Computed values

lithium strontium phosphate (P6$_{1}$, #169) was studied in DFT (r2SCAN), where its K$_{0}$ equals 75 GPa.

the cubic CoSi(110)/orthorhombic Ni$_{2}$Si(001) interface was studied in r2SCAN+rVV10, where its interface separation energy equals 3.42 J/m², its shortest interatomic distance across the interface equals 2.19 Å and its V$_{CPD}$ equals 0.35 eV.

LaYPd$_{2}$As$_{2}$ (P-3m1, #164) was studied in DFT (r2SCAN) (remark: metallic, and in good metals electrons carry most of the heat), where its ratio of bulk to shear moduli (K/G) equals 2.46, its longitudinal wave speed c$_{L}$ equals 4.57 km/s, its shear sound velocity equals 2.35 km/s, its average elastic wave velocity v$_{m}$ equals 2.63 km/s, its Debye temperature equals 283 K and its glass limit of κ$_{lat}$ equals 0.67 W m⁻¹ K⁻¹.

The I$_{Se}$ defect in Rb$_{4}$Th$_{2}$(P$_{2}$Se$_{6}$)$_{3}$ (P-1, #2) (lattice site 2i, frac. coords [0.27, 0.03, 0.98]) was studied in r2SCAN+rVV10 with HSE06 band edges (remark: further charges may be stable), where its ZPL energy for hole capture by the -1 charge state equals 1.22 eV, its Franck–Condon shift for hole capture at charge -1 equals 0.53 eV, its average phonon energy for hole capture in charge state -1 equals 15 meV, its lower limit of the Huang-Rhys parameter for hole capture at q = -1 equals 36.0, its classical barrier for nonradiative hole capture in charge state -1 equals 0.23 eV and its emission peak energy for radiative hole capture in charge state -1 equals 0.70 eV.

the rhombohedral LaCuO$_{3}$(01-12)/tetragonal HfO$_{2}$(001) interface was studied in r2SCAN+rVV10 (remark: this method failed a lab check: work of separation), where its interface separation energy equals 1.84 J/m².

Within r2SCAN+rVV10, LaTh$_{3}$Bi$_{4}$ (Cmmm, #65) is found to have a mean net atomic charge of La from Bader analysis of 1.47 e, a mean net atomic charge of Th from Bader analysis of 1.67 e and a mean net atomic charge of Bi from Bader analysis of -1.62 e.

Within hybrid DFT (HSE06), Ag$_{8}$P (110) (I4/mmm, #139) (thickness t = 12.1 Å) is found to have a work function of 4.15 eV.

Within DD-RSH-CAM, the H$_{i}$ defect in lithium hexatitanate (C2/m, #12) is found to have a (0/1+) charge transition level above the VBM of 4.41 eV and a (0/1+) charge transition level below the CBM of 1.71 eV.

Within r2SCAN+U and HSE06, Ba$_{2}$YFe$_{3}$O$_{8}$ (P4/mmm, #123) is found to have a largest ω$_{LO}$ among the polar modes of 690 cm⁻¹.

Within hybrid DFT (HSE06), Rb$_{2}$TcClF$_{5}$ (I4mm, #107) is found to have a theoretical minimum vertical gap between the valence and conduction bands of 4.25 eV.

Within DFT (r2SCAN), Sr$_{2}$RhIrZn$_{6}$ (R-3m, #166) is found to have a reflectivity (450 nm) of 39 %, a reflectivity (550 nm) of 36 %, a reflectivity (633 nm) of 38 % and a reflectivity (650 nm) of 38 %.

AgCd$_{2}$(PO$_{4}$)$_{2}$ (P-1, #2) was studied in DFT (r2SCAN), where its ⟨V$_{Bader}$⟩(Ag) equals 17.7 Å3, its ⟨V$_{Bader}$⟩(Cd) equals 15.6 Å3, its ⟨V$_{Bader}$⟩(P) equals 2.8 Å3 and its ⟨V$_{Bader}$⟩(O) equals 14.8 Å3.